DFT results

Within r2SCAN, the strontium aluminum silicide Sr2AlSi2 (space group C2/m) is found to have a lightness (L*) of 69, a CIELAB a* of -3, a b* value of 0.00 and a C*ab of 3.